Computed values

- AlCoFe2 in Immm: r2SCAN, with independent particles film's extinction coefficient k at 193 nm 1.67, film's refractive index n at 193 nm 1.95